We ran r2SCAN meta-GGA on YB3O6 (Ibam) and found that its mean Bader charge (Y) is 2.36 e, its mean Bader charge (B) is 2.44 e and its mean Bader charge (O) is -1.61 e.
When a neutral Ag_Se center in AgAlSe2 (P-4m2) (32 atoms/cell) is calculated with HSE06 hybrid DFT, the mean outward shift of the defect site's first shell of neighbours is 0.161 Å and the largest shift of a host atom is 0.346 Å.
We ran r2SCAN meta-GGA on shirokshinite (K0.5Na0.5MgSi2O5F) (ε_[100] = -3%, uniaxial) (remark: without LO-TO splitting) and found that its highest zone-center phonon frequency is 1155 cm⁻¹.
We ran r2SCAN meta-GGA on SrRh4Ga6 (P-6m2) and found that its unscreened plasma energy of free electrons is 4.17 eV, its least unscreened plasma energy over polarisations is 3.28 eV, its lowest plasmon is 14.46 eV, its plasmonic quality −ε1/ε2 at 633 nm is 0.47, its sunlight absorbed by an opaque piece is 32 % and its daylight through a 10 nm film is 26 %.